[GGA-PBEsol] AgIrS2 (silver iridium sulfide) (P-3m1): unit cell volume (4 atoms) = 67.79 Å³